Mn3F8 (No. 9) was studied in r²SCAN+U+rVV10, where its CB effective mass mn* within the layers equals 6.9 m_e, its me* (DOS) equals 11 m_e, its effective DOS Nc (T = 300 K) equals 9.8e+20 cm^-3, its separation between the lowest conduction band and the next one of the same spin equals 0.00 eV, its energy offset to the CBM of the other spin channel equals 1.88 eV and its hole effective mass equals 12 m_e.
Within r²SCAN+U+rVV10, TmCrCl6 (No. 5) is found to have a CB effective mass mn* within the layers of 7.3 m_e, a me* (DOS) of 5.0 m_e, an effective DOS Nc (T = 300 K) of 2.8e+20 cm^-3, a separation between the lowest conduction band and the next one of the same spin of 0.05 eV, an energy offset to the CBM of the other spin channel of 1.16 eV and a hole effective mass of 3.7 m_e.
Within r²SCAN+rVV10, RhIrBr6 (No. 5) is found to have a CB effective mass mn* within the layers of 3.4 m_e, a me* (DOS) of 4.0 m_e, an effective DOS Nc (T = 300 K) of 2e+20 cm^-3, a CB1–CB2 separation of 0.13 eV, a hole effective mass of 1.9 m_e and an intralayer hole effective mass of 1.6 m_e.
Within r²SCAN+U+rVV10, VHCl4 (No. 15) is found to have a CB effective mass mn* within the layers of 9.0 m_e, a me* (DOS) of 10 m_e, an effective DOS Nc (T = 300 K) of 7.9e+20 cm^-3, a separation between the lowest conduction band and the next one of the same spin of 0.00 eV, an energy offset to the CBM of the other spin channel of 1.23 eV and a hole effective mass of 3.7 m_e.